Simulation summary

Q: What does r²SCAN give for F8GaIn5 [I-4]?
A: The valence-band hole effective mass within the ab plane is 3.1 m0 and the hole eff. mass (c direction) is 14 m0.

Task: estimate the r²SCAN+rVV10 result for NpHf2Se6 [C2/m].
Answer: effective hole mass along a direction tilted 26° from the c axis 0.54 m0, hole effective mass along the b axis 2.8 m0 and mh* at 12° from [101] 3.0 m0

Q: What does r²SCAN+rVV10 give for AgCu2I4Rb [I222]?
A: The hole effective mass along the b axis is 0.95 m0, the hole eff. mass (c direction) is 1.7 m0 and the hole mass along the a-axis is 2.5 m0.

Q: What does r²SCAN+rVV10 give for Ba2S6Th [P4_2/nmc]?
A: The valence-band hole effective mass within the ab plane is 0.65 m0.

Task: estimate the r²SCAN result for RbPtAtO6 [P312].
Answer: valence-band hole effective mass within the ab plane 3.4 m0 and hole eff. mass (c direction) 19 m0